Calculated properties

Zr2Se (space group No. 58), (110) surface | r2SCAN | surface energy: 1.4 J/m2
Ca2MgBiN (space group No. 123) | r2SCAN+SOC (remark: The undoped crystal's own electrons and holes change the coefficient by 10 μV/K or more up to 10²⁰ per cm³ at 300 K, up to 10²⁰ at 600 K and up to 10²⁰ at 900 K, and the second set's often at heavier doping and lower temperature too. Those values hang on the overlap, and on giving electrons and holes the same relaxation time. r2SCAN can close a real gap. HSE06 gives these bands no gap) | intrinsic electron or hole concentration at 300 K: 1.8e+19 cm^-3 | intrinsic electron or hole concentration at 600 K: 2.9e+19 cm^-3 | intrinsic electron or hole concentration at 900 K: 4.7e+19 cm^-3